Simulation summary

r2SCAN meta-GGA gives SnGe [F-43m] a cell volume V (8 atoms) of 230.6 Å³.

r2SCAN meta-GGA predicts that LiAs [P21/c] has a unit-cell volume of 289.4 Å³ and a number of atoms in the cell of 16.

DFT (PBE) gives tetragonal Ba2SnPbO6 [No. 123] a volume of the conventional unit cell (10 atoms) of 155.1 Å³.

DFT-LDA predicts that monoclinic Y2InCu3O6 [No. 12] has a cell volume of 343.8 Å³ and a number of atoms in the cell of 24.

r2SCAN meta-GGA gives tetragonal PaSn2Ge [No. 123] a conventional cell volume of 92.00 Å³, a number of formula units Z of 1 and a volume per atom of 23.00 Å³.

DFT-LDA gives hexagonal yttrium fluorosulfide [No. 194] a cell volume of 225.3 Å³, a number of formula units Z of 4 and a volume per atom of 18.77 Å³.

r²SCAN+U gives Li3NiFeSc3O8 [P2] a conventional cell volume of 314.9 Å³ and a number of formula units Z of 2.

r2SCAN meta-GGA predicts that rhombohedral Am6ZrO12 [No. 148] has a cell volume V (hexagonal axes) of 832.8 Å³, a number of formula units Z of 3 and a volume per atom of 14.61 Å³.